DFT results

Within r2SCAN+rVV10, Na2O3Se [P2_1/c] is found to have a work of adhesion to Ag(001) by r2SCAN+rVV10 of 0.47 J/m².